Task: estimate the DFT (PBEsol) result for Zn₃CdSSe₂Te in P1, No. 1.
Answer: volume of the unit cell 193.1 Å³ and number of atoms in the cell 8

Q: What does RPBE give for rubidium vanadium manganese oxide (RbVMnO₆) in Imma, No. 74?
A: The volume of the unit cell is 491.4 Å³ and the number of formula units Z is 4.

Q: What does r2SCAN meta-GGA give for the Fe-Co compound Fe₃Co₄ in I4/mmm, No. 139?
A: The cell volume V is 158.3 Å³ and the number of atoms in the cell is 14.

Task: estimate the PBE+D3 result for fct FePt.
Answer: conventional cell volume (Z = 1) 27.06 Å³

Task: estimate the r2SCAN meta-GGA result for PbTi₂SnW₂O₁₂ in C2, No. 5.
Answer: cell volume V (Z = 2) 444.2 Å³ and volume per atom 12.34 Å³

Q: What does EAM (force field) give for the Mg-Zr-Co compound MgZrCo₂ in Fm-3m, No. 225?
A: The cell volume is 256.6 Å³ and the number of formula units Z is 4.

Q: What does DFT (PBEsol) give for ordered Hf₀.₅Ti₁.₅N in Amm2, No. 38?
A: The cell volume V (12 atoms) is 153.6 Å³ and the volume per atom is 12.80 Å³.

Q: What does DFT (PBEsol) give for BaAu2O2 in I41/amd?
A: The conventional cell volume (20 atoms) is 370.6 Å³.

Task: estimate the MACE-MPA-0 (machine-learned potential) result for the Zn-Au-Cu compound Zn₂AuCu in P4/mmm, No. 123.
Answer: volume of the unit cell 58.51 Å³ and number of formula units Z 1

Q: What does PBE+U give for cubic perovskite MgTiO₃?
A: The unit cell volume (5 atoms) is 56.61 Å³.

Q: What does OFR2 give for beta-Ge₃N₄?
A: The volume of the unit cell (Z = 2) is 173.5 Å³ and the volume per atom is 12.39 Å³.

Q: What does DFT-LDA give for zirconium sulfide (ZrS) in P4/nmm, No. 129?
A: The unit-cell volume (4 atoms) is 67.75 Å³.